Simulation summary

Task: estimate the DFT (r2SCAN) result for SnNbHTe (space group R3m).
Answer: conventional cell volume (hexagonal axes) 244.9 Å³ and number of atoms in the cell 12

Task: estimate the DFT (r2SCAN) result for Al3 As3 Bi2 In2 (space group Imm2).
Answer: unit cell volume 569.3 Å³, number of formula units Z 2 and volume per atom 28.47 Å³

Q: What does DFT (r2SCAN) give for ordered In₀.₅Ga₀.₅N (space group Pmn2₁)?
A: The unit cell volume (8 atoms) is 106.7 Å³.

Q: What does hybrid DFT (HSE06) give for Cd1 Hg4 S1 Se2 Te2 (space group Cm)?
A: The cell volume V is 617.6 Å³ and the number of formula units Z is 2.

Task: estimate the MS-PBEl result for Mg2CuAl (space group P63/mmc).
Answer: cell volume 141.4 Å³ and number of atoms in the cell 8

Task: estimate the r²SCAN+rVV10 result for Pd1 Te4 Ti1 (space group P2/m).
Answer: cell volume V (6 atoms) 160.3 Å³

Task: estimate the DFT (r2SCAN) result for Al3 Ru5 Ti2 (space group P2/m).
Answer: unit cell volume 137.2 Å³ and number of formula units Z 1

Q: What does AM05 give for Al1 C2 Ge1 Ti4 (space group P6̄m2)?
A: The cell volume V is 106.2 Å³ and the number of atoms in the cell is 8.

Q: What does DFT (r2SCAN) give for Pt2 Sc1 Zr1 (space group Fm3̄m)?
A: The conventional cell volume is 291.8 Å³, the number of atoms in the cell is 16 and the volume per atom is 18.24 Å³.

Task: estimate the DFT (PBEsol) result for Co2 Ge2 La1 (space group I4/mmm).
Answer: conventional cell volume (Z = 2) 165.4 Å³

Q: What does DFT (r2SCAN) give for Sr2La2O5 (space group Cmce)?
A: The volume of the unit cell (Z = 4) is 574.2 Å³.

Q: What does DFT (PBE) give for O6 Sc1 Y3 (space group Cmc2₁)?
A: The unit cell volume is 550.5 Å³, the number of atoms in the cell is 40 and the volume per atom is 13.76 Å³.

Task: estimate the DFT (LDA) result for Hg3 Pb1 S4 (space group P4̄3m).
Answer: conventional cell volume 215.9 Å³, number of atoms in the cell 8 and volume per atom 26.99 Å³

Q: What does PBE+D3(BJ) give for LiAgAu2I8 (space group P-1)?
A: The cell volume V is 386.8 Å³, the number of formula units Z is 1 and the volume per atom is 32.23 Å³.

Task: estimate the DFT (r2SCAN) result for MgS (space group F-43m).
Answer: volume of the conventional unit cell 180.7 Å³ and number of formula units Z 4

Task: estimate the PET-OMAD-S (machine-learned potential) result for Cu1 Ru1 Ti2 (space group P4/mmm).
Answer: unit cell volume (4 atoms) 56.32 Å³